Calculated properties

[DFT (r2SCAN)] tetragonal CaNi2SiAs (I4mm, no. 107): PDOS(EF) of calcium 3d orbitals per eV per atom of Ca = 0.37, PDOS(EF) of nickel 3d orbitals per eV per atom of Ni = 0.81, PDOS(EF) of silicon 3p orbitals per eV per atom of Si = 0.38, PDOS(EF) of arsenic 4s orbitals per eV per atom of As = 0.037, PDOS(EF) of arsenic 4p orbitals per eV per atom of As = 0.42
[DFT (r2SCAN)] monoclinic Sr2Zn2In (C2/c, no. 15): PDOS(EF) of strontium 4d orbitals per eV per atom of Sr = 0.52, PDOS(EF) of zinc 3d orbitals per eV per atom of Zn = 0.005, PDOS(EF) of indium 5s orbitals per eV per atom of In = 0.025, PDOS(EF) of indium 5p orbitals per eV per atom of In = 0.46